At the r2SCAN+U level, CoCr3O12Y4 [#2] (temperature: 600 K) shows an intragrain lattice thermal conductivity along a for a grain size of 100 nm of 3.5 W/m·K, a b-axis lattice thermal conductivity of a single 100 nm grain of 3.6 W/m·K and a c-axis lattice thermal conductivity of a single 100 nm grain of 3.7 W/m·K.
According to r²SCAN, F5GaMg [#19] (temperature: 300 K) has an intragrain lattice thermal conductivity along a for a grain size of 100 nm of 3.6 W/m·K, a b-axis lattice thermal conductivity of a single 100 nm grain of 3.7 W/m·K and a c-axis lattice thermal conductivity of a single 100 nm grain of 2.1 W/m·K.
At the r²SCAN level, GaOSbSr [#186] (temperature: 600 K) shows an intragrain lattice thermal conductivity along a for a grain size of 100 nm of 2.9 W/m·K, a b-axis lattice thermal conductivity of a single 100 nm grain of 2.9 W/m·K and a c-axis lattice thermal conductivity of a single 100 nm grain of 1.2 W/m·K.
At the r2SCAN+rVV10 level, BaFe2Se3 [#26] (temperature: 300 K) shows an intragrain lattice thermal conductivity along a for a grain size of 100 nm of 0.91 W/m·K, a b-axis lattice thermal conductivity of a single 100 nm grain of 0.37 W/m·K and a c-axis lattice thermal conductivity of a single 100 nm grain of 0.30 W/m·K.
According to r²SCAN, BaDy2O5Pd [#127] (temperature: 300 K) has an intragrain lattice thermal conductivity along a for a grain size of 100 nm of 2.4 W/m·K, a b-axis lattice thermal conductivity of a single 100 nm grain of 2.4 W/m·K and a c-axis lattice thermal conductivity of a single 100 nm grain of 3.1 W/m·K.
According to r²SCAN, B2O6SiSr [#148] (temperature: 600 K) has an intragrain lattice thermal conductivity along a for a grain size of 100 nm of 6.0 W/m·K, a b-axis lattice thermal conductivity of a single 100 nm grain of 6.0 W/m·K and a c-axis lattice thermal conductivity of a single 100 nm grain of 2.1 W/m·K.
According to r²SCAN, As2O5 [P41212] (at 300 K) has an intragrain lattice thermal conductivity along a for a grain size of 100 nm of 2.5 W/m·K, a b-axis lattice thermal conductivity of a single 100 nm grain of 2.5 W/m·K and a c-axis lattice thermal conductivity of a single 100 nm grain of 6.8 W/m·K.
At the r2SCAN+U level, orthorhombic lutetium chromite (temperature: 600 K) shows an intragrain lattice thermal conductivity along a for a grain size of 100 nm of 3.0 W/m·K, a b-axis lattice thermal conductivity of a single 100 nm grain of 2.7 W/m·K and a c-axis lattice thermal conductivity of a single 100 nm grain of 2.8 W/m·K.